compound; symmetry; system; method; remark; result
InRuNbSc; P4mm, #99; -; LDA (VWN); -; "density of electronic states g(E) within roughly 0.2 eV on either side of the Fermi level 0.823 states/eV per atom; avg. Fermi velocity vF 2.266 10⁵ m/s"
RhSi4As4; P1, #1; -; r2SCAN meta-GGA; -; electronic DOS at the Fermi energy 0.32 per eV per atom
ordered MgTe0.5Se0.5; P-4m2, #115; -; derived from diffusion Monte Carlo on cohesion (with LDA's fixed nodes) and from the RPA on formation and cohesion (on r2SCAN's orbitals); -; RPA underestimation of the cohesive energy 0.18 eV atom⁻¹
Cu4Au; C2/m; -; r2SCAN meta-GGA; -; "Fermi-level DOS projected onto Cu 3d orbitals (per eV per Cu atom) 0.090; Fermi-level DOS projected onto Au 5d orbitals (per eV per Au atom) 0.084"
P63/mmc Cd(0001) on Pm-3m SrTl(100), fit 4; -; -; r2SCAN+rVV10; -; "ideal work of separation 1.19 J m-2; shortest nearest-neighbor distance across the interface 3.26 Å; work function difference (Cd minus SrTl) 1.20 eV"
Au3LaF12; R-3c, #167; -; r2SCAN meta-GGA; -; computed E_gap 2.82 eV
RhIn3K3O8; R-3m, #166; -; r2SCAN + spin-orbit coupling; -; "MAE per unit volume -2.68 MJ/m³; MAE -3.7 meV per magnetic atom; net spin magnetization 0.05 T"
Al4NPSb2; Pm; -; MACE-MPA-0 (machine-learned potential); -; "Hill shear modulus 27.02 GPa; VRH Young's modulus 71.86 GPa; νH 0.330; longitudinal sound speed in the polycrystalline material 5.273 km s⁻¹; shear sound speed (polycrystalline) 2.656 km s⁻¹; elastic-constant Debye temperature TD 319.0 K"
AgRb2SbS4; P2_1/c, #14; -; r2SCAN+rVV10; -; "pressure derivative of the band gap 34.3 meV/GPa; computed bandgap volume deformation potential αV -0.85 eV; computed derivative of the smallest direct gap with respect to ln V -0.85 eV; B 24.8 GPa"
In2Cu2PtIrTi2; P-4m2, #115; -; r2SCAN meta-GGA; -; "n(Ti 3d) per atom summed over filled states 2.9; occupied Ti 3d band center relative to the Fermi level -2.09 eV; n(Ir 5d) per atom summed over filled states 8.1; occupied Ir 5d band center relative to the Fermi level -2.99 eV; n(Pt 5d) per atom summed over filled states 9.0; occupied Pt 5d band center relative to the Fermi level -3.85 eV"
CoTeI; Pmmn; at 2 GPa; DFT-LDA; -; volume 23.6 Å^3/atom
Ca2PdSe; R-3m; -; MACE-MPA-0 (machine-learned potential); -; heat of formation -1.20 eV atom⁻¹
BeReON2H; R3m; (11-20) surface; r2SCAN+rVV10; -; valence band maximum below the vacuum level 5.20 eV
GaV2O6; Cm; -; r2SCAN+U; -; "energy above the hull (EAH) 79 meV atom⁻¹; density 3.97 g/cm3"
VTa2Ge6; C222, #21; -; SevenNet-l3i5 (machine-learned potential); -; lowest Γ-point phonon frequency excluding acoustic modes (imaginary reported as negative) 82.82 cm-1
β-Ga2O3; -; (F(O)–C(O)) defect complex; HSE06 hybrid DFT; shallow levels aren't counted; minimum stable charge -1 e
SrAl2SnS6; C2/c; -; r2SCAN+rVV10; -; "shear modulus 26.5 GPa; elastic modulus 68.7 GPa; negative ratio of transverse to axial strain 0.30; density 3.34 g/cm3; B 56.1 GPa; A^U 0.76"
AsSe2; C2, #5; -; r2SCAN meta-GGA; -; "RI for light linearly polarised in the direction θ = 1° (from z), φ = 0° (from x) 2.629; nb 3.274; index of refraction for a-polarized light 3.539"
MoZrAlS5; Cm, #8; -; r2SCAN+rVV10; -; "density 3.90 g/cm3; energy relative to competing phases 42 meV atom⁻¹; energy of cohesion 5.21 eV atom⁻¹"
MgSrBa; F-43m, #216; -; AM05; -; heat of formation 0.18 eV atom⁻¹
Pb2CdI6; P-31m; at 300 K; r2SCAN+rVV10; -; "lattice thermal conductivity (kL) 0.64 W/(m K); lattice thermal conductivity κ_pure of isotopically pure material 0.64 W/(m K); lattice thermal conductivity at a grain size of 100 nm 0.51 W/(m K); lattice thermal diffusivity αL 0.64 mm²/s; volumetric heat capacity at constant volume 1.01 MJ/(m³ K); heat-capacity-weighted anharmonic linewidth-to-frequency ratio in percent 7.5"
Ir5Ni2Co2; C2/m, #12; -; r2SCAN meta-GGA; -; "total DOS at the Fermi energy calculated with SOC 1.03 per eV per atom; cohesive energy with SOC 5.55 eV atom⁻¹"
Zr2Pd2GaBi; I-42d; (001) surface, ending in 2 Pd over Zr, from the bulk band edges; r2SCAN meta-GGA; -; conduction band minimum below the vacuum level 3.77 eV
Cs2W2O7; P21/c; -; r2SCAN meta-GGA; -; "principal component of the electric field gradient at the cesium site 4.65 ×10²¹ V/m²; asymmetry parameter of the electric field gradient at Cs 0.75; abs(CQ) for Cs 0.386 MHz; highest zero-field quadrupole resonance frequency of the Cs nuclei 0.078 MHz; principal component of the electric field gradient at the tungsten site 25.5 ×10²¹ V/m²; asymmetry parameter of the electric field gradient at W 0.35"